According to DFT (r2SCAN), BaHfO6Ru (space group P312) has an energy above hull (E_hull) of 115 meV atom⁻¹, an atomisation energy per atom of 5.89 eV atom⁻¹, a ρ_calc of 6.04 g/cm3 and a ΔE_f with SOC of -2.368 eV atom⁻¹. At the r²SCAN+U level, Mo5O12 (space group P2_13) shows a mean atomic volume of 19 Å^3/atom. At the SCAN level, Be16Mg7N15 (space group C2/m) shows a mean atomic volume of 8 Å^3/atom. According to DFT (r2SCAN), Mg8AgZn2 (space group C2/m) has a 46 component of the elastic stiffness tensor in Voigt notation of 0.7 GPa. According to r²SCAN+rVV10, Pd (111) deposited on Mg2SiO4 (100) (remark: this method failed a lab check: a work of adhesion's change between two substrates) has a work of separation W_sep of 1.10 J m⁻², a work of adhesion (limited to the metal's work of cohesion) of 1.10 J m⁻² and a wetting angle θ of 115 °. According to DFT (r2SCAN), Al4Cu15Sn (space group P4/mmm) has a colour parameter L* of 80, a CIELAB red-green coordinate a* of 10, a b* value of 3 and a CIELAB chroma C* of 10. At the DD-RSH-CAM level, a substitutional Be impurity at the B site in Al7BN8 (space group Cm) (remark: further charges may be stable) shows a 0–0 transition energy for electron capture starting from charge state 0 of 4.43 eV, a Franck–Condon relaxation energy on electron trapping by the 0 charge state of 1.19 eV, an average phonon energy for electron capture in charge state 0 of 72 meV, a lower-bound estimate of the Huang–Rhys parameter S for electron trapping in charge state 0 of 16.6, a classical CC-diagram barrier to nonradiative electron trapping by a defect of charge 0 of 2.21 eV and an emission peak energy for radiative electron capture in charge state 0 of 3.24 eV. According to DFT (r2SCAN), a (100) slab of CuLaMnSe3 (space group P2_1/m) (Se termination above Mn, Se and La, from the bulk band edges) has a surface electron affinity of 4.6 eV.